Within r²SCAN+rVV10, ordered ZnTe0.5Se0.5 [#115] is found to have a vibrational entropy S_vib at T = 50 K of 11.4 J/(mol K), a vibrational entropy S_vib at T = 100 K of 30.0 J/(mol K), a vibrational entropy S_vib at T = 200 K of 58.2 J/(mol K), a vibrational entropy S_vib at T = 298 K of 76.8 J/(mol K), a vibrational entropy S_vib at T = 600 K of 111.0 J/(mol K) and a vibrational entropy S_vib at T = 1000 K of 136.2 J/(mol K).

Within DFT-r2SCAN, NiIr2 [#71] is found to have a vibrational entropy S_vib at T = 50 K of 6.9 J/(mol K), a vibrational entropy S_vib at T = 100 K of 30.0 J/(mol K), a vibrational entropy S_vib at T = 200 K of 70.5 J/(mol K), a vibrational entropy S_vib at T = 298 K of 98.1 J/(mol K), a vibrational entropy S_vib at T = 600 K of 148.8 J/(mol K) and a vibrational entropy S_vib at T = 1000 K of 186.6 J/(mol K).

NiRhF6 [#148] was studied in r²SCAN+U, where its vibrational entropy S_vib at T = 50 K equals 10.4 J/(mol K), its vibrational entropy S_vib at T = 100 K equals 42.4 J/(mol K), its vibrational entropy S_vib at T = 200 K equals 114.4 J/(mol K), its vibrational entropy S_vib at T = 298 K equals 173.6 J/(mol K), its vibrational entropy S_vib at T = 600 K equals 297.6 J/(mol K) and its vibrational entropy S_vib at T = 1000 K equals 396.0 J/(mol K).

Rb2AgVSe4 [#70] was studied in r²SCAN+rVV10, where its vibrational entropy S_vib at T = 50 K equals 73.6 J/(mol K), its vibrational entropy S_vib at T = 100 K equals 160.0 J/(mol K), its vibrational entropy S_vib at T = 200 K equals 274.4 J/(mol K), its vibrational entropy S_vib at T = 298 K equals 348.8 J/(mol K), its vibrational entropy S_vib at T = 600 K equals 484.0 J/(mol K) and its vibrational entropy S_vib at T = 1000 K equals 585.6 J/(mol K).

Within r²SCAN+U, Mg14NiMnO16 [#47] is found to have a vibrational entropy S_vib at T = 50 K of 6 J/(mol K), a vibrational entropy S_vib at T = 100 K of 51 J/(mol K), a vibrational entropy S_vib at T = 200 K of 250 J/(mol K), a vibrational entropy S_vib at T = 298 K of 458 J/(mol K), a vibrational entropy S_vib at T = 600 K of 934 J/(mol K) and a vibrational entropy S_vib at T = 1000 K of 1322 J/(mol K).

NdBi2O4Br [#123] was studied in DFT-r2SCAN, where its vibrational entropy S_vib at T = 50 K equals 30.4 J/(mol K), its vibrational entropy S_vib at T = 100 K equals 82.4 J/(mol K), its vibrational entropy S_vib at T = 200 K equals 168.8 J/(mol K), its vibrational entropy S_vib at T = 298 K equals 232.8 J/(mol K), its vibrational entropy S_vib at T = 600 K equals 361.6 J/(mol K) and its vibrational entropy S_vib at T = 1000 K equals 460.8 J/(mol K).

Within r²SCAN+rVV10, KPt2Se3 [R-3m] is found to have a vibrational entropy S_vib at T = 50 K of 33.0 J/(mol K), a vibrational entropy S_vib at T = 100 K of 86.4 J/(mol K), a vibrational entropy S_vib at T = 200 K of 170.4 J/(mol K), a vibrational entropy S_vib at T = 298 K of 225.6 J/(mol K), a vibrational entropy S_vib at T = 600 K of 327.6 J/(mol K) and a vibrational entropy S_vib at T = 1000 K of 403.2 J/(mol K).

Fe2Co3Ge [#164] was studied in DFT-r2SCAN, where its vibrational entropy S_vib at T = 50 K equals 5.4 J/(mol K), its vibrational entropy S_vib at T = 100 K equals 34.8 J/(mol K), its vibrational entropy S_vib at T = 200 K equals 103.2 J/(mol K), its vibrational entropy S_vib at T = 298 K equals 154.8 J/(mol K), its vibrational entropy S_vib at T = 600 K equals 254.4 J/(mol K) and its vibrational entropy S_vib at T = 1000 K equals 329.4 J/(mol K).

Within r²SCAN+U+rVV10, RbMn2Cl5 [Cmcm] is found to have a vibrational entropy S_vib at T = 50 K of 40.8 J/(mol K), a vibrational entropy S_vib at T = 100 K of 115.2 J/(mol K), a vibrational entropy S_vib at T = 200 K of 227.2 J/(mol K), a vibrational entropy S_vib at T = 298 K of 301.6 J/(mol K), a vibrational entropy S_vib at T = 600 K of 437.6 J/(mol K) and a vibrational entropy S_vib at T = 1000 K of 538.4 J/(mol K).

CuScOS [P4/nmm] was studied in DFT-r2SCAN, where its vibrational entropy S_vib at T = 50 K equals 12.4 J/(mol K), its vibrational entropy S_vib at T = 100 K equals 35.2 J/(mol K), its vibrational entropy S_vib at T = 200 K equals 77.2 J/(mol K), its vibrational entropy S_vib at T = 298 K equals 109.2 J/(mol K), its vibrational entropy S_vib at T = 600 K equals 173.2 J/(mol K) and its vibrational entropy S_vib at T = 1000 K equals 222.8 J/(mol K).

Within r²SCAN+rVV10, Sr2GaAlSe5 [#36] is found to have a vibrational entropy S_vib at T = 50 K of 45.0 J/(mol K), a vibrational entropy S_vib at T = 100 K of 127.8 J/(mol K), a vibrational entropy S_vib at T = 200 K of 253.8 J/(mol K), a vibrational entropy S_vib at T = 298 K of 336.6 J/(mol K), a vibrational entropy S_vib at T = 600 K of 489.6 J/(mol K) and a vibrational entropy S_vib at T = 1000 K of 603.0 J/(mol K).

BaTm2ZnO5 [Pnma] was studied in DFT-r2SCAN, where its vibrational entropy S_vib at T = 50 K equals 17.1 J/(mol K), its vibrational entropy S_vib at T = 100 K equals 62.1 J/(mol K), its vibrational entropy S_vib at T = 200 K equals 149.4 J/(mol K), its vibrational entropy S_vib at T = 298 K equals 218.7 J/(mol K), its vibrational entropy S_vib at T = 600 K equals 360.9 J/(mol K) and its vibrational entropy S_vib at T = 1000 K equals 472.5 J/(mol K).

Ca2MnTiO6 [#14] was studied in r²SCAN+U, where its vibrational entropy S_vib at T = 50 K equals 5 J/(mol K), its vibrational entropy S_vib at T = 100 K equals 31 J/(mol K), its vibrational entropy S_vib at T = 200 K equals 105 J/(mol K), its vibrational entropy S_vib at T = 298 K equals 174 J/(mol K), its vibrational entropy S_vib at T = 600 K equals 324 J/(mol K) and its vibrational entropy S_vib at T = 1000 K equals 446 J/(mol K).

Within DFT-r2SCAN, ErNiSi3 [#65] is found to have a vibrational entropy S_vib at T = 50 K of 8.0 J/(mol K), a vibrational entropy S_vib at T = 100 K of 34.5 J/(mol K), a vibrational entropy S_vib at T = 200 K of 88.0 J/(mol K), a vibrational entropy S_vib at T = 298 K of 128.5 J/(mol K), a vibrational entropy S_vib at T = 600 K of 209.5 J/(mol K) and a vibrational entropy S_vib at T = 1000 K of 272.0 J/(mol K).

Mg3Hf2ZrN6 [#12] was studied in DFT-r2SCAN, where its vibrational entropy S_vib at T = 50 K equals 10 J/(mol K), its vibrational entropy S_vib at T = 100 K equals 44 J/(mol K), its vibrational entropy S_vib at T = 200 K equals 131 J/(mol K), its vibrational entropy S_vib at T = 298 K equals 212 J/(mol K), its vibrational entropy S_vib at T = 600 K equals 391 J/(mol K) and its vibrational entropy S_vib at T = 1000 K equals 538 J/(mol K).

Cu2ZnHfS4 [#121] was studied in DFT-r2SCAN, where its vibrational entropy S_vib at T = 50 K equals 39.2 J/(mol K), its vibrational entropy S_vib at T = 100 K equals 99.2 J/(mol K), its vibrational entropy S_vib at T = 200 K equals 196.0 J/(mol K), its vibrational entropy S_vib at T = 298 K equals 264.8 J/(mol K), its vibrational entropy S_vib at T = 600 K equals 397.6 J/(mol K) and its vibrational entropy S_vib at T = 1000 K equals 498.4 J/(mol K).

CaCu5-type YNi5 was studied in DFT-r2SCAN, where its vibrational entropy S_vib at T = 50 K equals 12.6 J/(mol K), its vibrational entropy S_vib at T = 100 K equals 52.8 J/(mol K), its vibrational entropy S_vib at T = 200 K equals 128.4 J/(mol K), its vibrational entropy S_vib at T = 298 K equals 181.8 J/(mol K), its vibrational entropy S_vib at T = 600 K equals 282.6 J/(mol K) and its vibrational entropy S_vib at T = 1000 K equals 358.2 J/(mol K).

Gd3AlO6 [#36] was studied in DFT-r2SCAN, where its vibrational entropy S_vib at T = 50 K equals 15 J/(mol K), its vibrational entropy S_vib at T = 100 K equals 54 J/(mol K), its vibrational entropy S_vib at T = 200 K equals 137 J/(mol K), its vibrational entropy S_vib at T = 298 K equals 207 J/(mol K), its vibrational entropy S_vib at T = 600 K equals 359 J/(mol K) and its vibrational entropy S_vib at T = 1000 K equals 480 J/(mol K).

Sr2BiNiO6 [#87] was studied in r²SCAN+U, where its vibrational entropy S_vib at T = 50 K equals 18 J/(mol K), its vibrational entropy S_vib at T = 100 K equals 66 J/(mol K), its vibrational entropy S_vib at T = 200 K equals 163 J/(mol K), its vibrational entropy S_vib at T = 298 K equals 240 J/(mol K), its vibrational entropy S_vib at T = 600 K equals 397 J/(mol K) and its vibrational entropy S_vib at T = 1000 K equals 520 J/(mol K).

Tl3BO3 [#176] was studied in DFT-r2SCAN, where its vibrational entropy S_vib at T = 50 K equals 57.4 J/(mol K), its vibrational entropy S_vib at T = 100 K equals 116.2 J/(mol K), its vibrational entropy S_vib at T = 200 K equals 193.2 J/(mol K), its vibrational entropy S_vib at T = 298 K equals 245.0 J/(mol K), its vibrational entropy S_vib at T = 600 K equals 349.3 J/(mol K) and its vibrational entropy S_vib at T = 1000 K equals 433.3 J/(mol K).

Y3SbO7 [#2] was studied in DFT-r2SCAN, where its vibrational entropy S_vib at T = 50 K equals 11 J/(mol K), its vibrational entropy S_vib at T = 100 K equals 47 J/(mol K), its vibrational entropy S_vib at T = 200 K equals 135 J/(mol K), its vibrational entropy S_vib at T = 298 K equals 212 J/(mol K), its vibrational entropy S_vib at T = 600 K equals 378 J/(mol K) and its vibrational entropy S_vib at T = 1000 K equals 513 J/(mol K).

orthorhombic perovskite CaIrO3 was studied in DFT-r2SCAN, where its vibrational entropy S_vib at T = 50 K equals 5.0 J/(mol K), its vibrational entropy S_vib at T = 100 K equals 23.0 J/(mol K), its vibrational entropy S_vib at T = 200 K equals 63.5 J/(mol K), its vibrational entropy S_vib at T = 298 K equals 99.0 J/(mol K), its vibrational entropy S_vib at T = 600 K equals 175.5 J/(mol K) and its vibrational entropy S_vib at T = 1000 K equals 236.5 J/(mol K).

Within r²SCAN+U, Ba2CaFeO6 [#225] is found to have a vibrational entropy S_vib at T = 50 K of 20 J/(mol K), a vibrational entropy S_vib at T = 100 K of 69 J/(mol K), a vibrational entropy S_vib at T = 200 K of 166 J/(mol K), a vibrational entropy S_vib at T = 298 K of 244 J/(mol K), a vibrational entropy S_vib at T = 600 K of 401 J/(mol K) and a vibrational entropy S_vib at T = 1000 K of 525 J/(mol K).

La(CN2)Br [#11] was studied in DFT-r2SCAN, where its vibrational entropy S_vib at T = 50 K equals 12.0 J/(mol K), its vibrational entropy S_vib at T = 100 K equals 40.0 J/(mol K), its vibrational entropy S_vib at T = 200 K equals 88.0 J/(mol K), its vibrational entropy S_vib at T = 298 K equals 123.0 J/(mol K), its vibrational entropy S_vib at T = 600 K equals 194.0 J/(mol K) and its vibrational entropy S_vib at T = 1000 K equals 252.0 J/(mol K).

Ca9O2F14 [#147] was studied in DFT-r2SCAN, where its vibrational entropy S_vib at T = 50 K equals 25 J/(mol K), its vibrational entropy S_vib at T = 100 K equals 132 J/(mol K), its vibrational entropy S_vib at T = 200 K equals 385 J/(mol K), its vibrational entropy S_vib at T = 298 K equals 585 J/(mol K), its vibrational entropy S_vib at T = 600 K equals 988 J/(mol K) and its vibrational entropy S_vib at T = 1000 K equals 1300 J/(mol K).

Within DFT-r2SCAN, Zn2GeO4 [R-3] is found to have a vibrational entropy S_vib at T = 50 K of 11.9 J/(mol K), a vibrational entropy S_vib at T = 100 K of 42.0 J/(mol K), a vibrational entropy S_vib at T = 200 K of 100.8 J/(mol K), a vibrational entropy S_vib at T = 298 K of 147.7 J/(mol K), a vibrational entropy S_vib at T = 600 K of 251.3 J/(mol K) and a vibrational entropy S_vib at T = 1000 K of 335.3 J/(mol K). Measurements on Zn2GeO4 (R-3) find a standard entropy of 145.12 J/(mol K) (298.15 K).

K2NiF4-type Rb2MgF4 [#139] was studied in DFT-r2SCAN, where its vibrational entropy S_vib at T = 50 K equals 18.9 J/(mol K), its vibrational entropy S_vib at T = 100 K equals 63.0 J/(mol K), its vibrational entropy S_vib at T = 200 K equals 143.5 J/(mol K), its vibrational entropy S_vib at T = 298 K equals 202.3 J/(mol K), its vibrational entropy S_vib at T = 600 K equals 317.1 J/(mol K) and its vibrational entropy S_vib at T = 1000 K equals 404.6 J/(mol K).

MnOF [P41212] was studied in r²SCAN+U, where its vibrational entropy S_vib at T = 50 K equals 2.1 J/(mol K), its vibrational entropy S_vib at T = 100 K equals 11.1 J/(mol K), its vibrational entropy S_vib at T = 200 K equals 35.4 J/(mol K), its vibrational entropy S_vib at T = 298 K equals 56.7 J/(mol K), its vibrational entropy S_vib at T = 600 K equals 102.6 J/(mol K) and its vibrational entropy S_vib at T = 1000 K equals 139.2 J/(mol K).

Within DFT-r2SCAN, AgBO2 [#122] is found to have a vibrational entropy S_vib at T = 50 K of 6.4 J/(mol K), a vibrational entropy S_vib at T = 100 K of 21.2 J/(mol K), a vibrational entropy S_vib at T = 200 K of 47.6 J/(mol K), a vibrational entropy S_vib at T = 298 K of 70.8 J/(mol K), a vibrational entropy S_vib at T = 600 K of 125.2 J/(mol K) and a vibrational entropy S_vib at T = 1000 K of 172.4 J/(mol K).

Within DFT-r2SCAN, Y2AgF7 [#166] is found to have a vibrational entropy S_vib at T = 50 K of 29 J/(mol K), a vibrational entropy S_vib at T = 100 K of 89 J/(mol K), a vibrational entropy S_vib at T = 200 K of 199 J/(mol K), a vibrational entropy S_vib at T = 298 K of 282 J/(mol K), a vibrational entropy S_vib at T = 600 K of 444 J/(mol K) and a vibrational entropy S_vib at T = 1000 K of 569 J/(mol K).

Within r²SCAN+rVV10, Mg4MnTe4S [#82] is found to have a vibrational entropy S_vib at T = 50 K of 60 J/(mol K), a vibrational entropy S_vib at T = 100 K of 142 J/(mol K), a vibrational entropy S_vib at T = 200 K of 272 J/(mol K), a vibrational entropy S_vib at T = 298 K of 362 J/(mol K), a vibrational entropy S_vib at T = 600 K of 530 J/(mol K) and a vibrational entropy S_vib at T = 1000 K of 656 J/(mol K).

Within DFT-r2SCAN, SrGa2S4 [Fddd] is found to have a vibrational entropy S_vib at T = 50 K of 21.7 J/(mol K), a vibrational entropy S_vib at T = 100 K of 68.6 J/(mol K), a vibrational entropy S_vib at T = 200 K of 150.5 J/(mol K), a vibrational entropy S_vib at T = 298 K of 210.7 J/(mol K), a vibrational entropy S_vib at T = 600 K of 326.2 J/(mol K) and a vibrational entropy S_vib at T = 1000 K of 413.7 J/(mol K).